| Crystal | Space group | System | Functional | First-shell Mo bond distance (max.) [Å] | Average lateral strain [%] |
|---|---|---|---|---|---|
| orthorhombic Mo2Te8TiW | Imm2 | uniaxial [010] strain of +2.4% | r²SCAN+rVV10 | 2.736 | -0.185 |
| orthorhombic GaMoPt | Cmmm | uniaxial [100] strain of +2% | DFT (r2SCAN) | 2.922 | -0.899 |